[r2SCAN] CoFe3 (space group P4/mmm, #123), (311) surface: workfunction = 4.16 eV
[HSE06] low-temperature 2H-barium manganite: calculated Eg = 4.01 eV
[mBEEF] Ag3Lu2Y (space group P4/mmm, #123) (remark: doubtful: it includes the strain energy of another functional's geometry): ΔEf = -0.42 eV/atom
[r2SCAN] wollastonite (calcium metasilicate) (space group P-1, #2), neutral Si-site vacancy, Wyckoff position 2i (0.23, 0.11, 0.31), Si-rich limit: variation of the total magnetic moment = 0.0 μB
[r²SCAN+U] FeIr2O12Sr6 (space group C2/m, #12): local magnetic moment on Fe = 3.92 μB, local magnetic moment on Ir = 0.71 μB
[r2SCAN] LaPt3Ga4 (space group P4/mmm), (001) surface, ending in half a plane of La over Pt: workfunction = 2.25 eV
[LDA+U] Rb3VO4 (rubidium orthovanadate) (space group P-43m, #215): lowest q = 0 optical phonon frequency ν_opt (minus sign if imaginary) = 30.32 1/cm
[BLYP] Rb2SeBr4 (space group I4/mmm): second-order elastic constant C33 = 13.42 GPa, second-order elastic constant C44 = 2.73 GPa, VRH Poisson's ratio = 0.276, polycrystalline longitudinal elastic wave velocity vl = 1.973 km s⁻¹, shear sound speed (polycrystalline) = 1.098 km s⁻¹, Debye temperature from elastic constants = 102.9 K
[r2SCAN] P2SSc6 (space group P2_1/c, #14): second-order elastic constant C44 = 65.8 GPa, second-order elastic constant C55 = 43.5 GPa, second-order elastic constant C66 = 58.0 GPa, second-order elastic constant C15 = -5.2 GPa, second-order elastic constant C25 = 8.9 GPa, second-order elastic constant C35 = -34.1 GPa
[r2SCAN] Ba8PtSr6 (space group R-3, #148): fractional change in magnetic moment per fractional change in volume = -0.06, incompressibility K = 10.7 GPa
[r²SCAN+rVV10] Ca2PbSe3SnTe (space group Cm, #8): magnetic moment per atom = 0.00 μ_B/atom
[r²SCAN+rVV10] Cl6Cs2LiTl (space group Fm-3m, #225): mean onsite force constant of the cesium atoms = 27 N/m, mean onsite force constant of the lithium atoms = 17 N/m, mean onsite force constant of the thallium atoms = 148 N/m, mean onsite force constant of the chlorine atoms = 48 N/m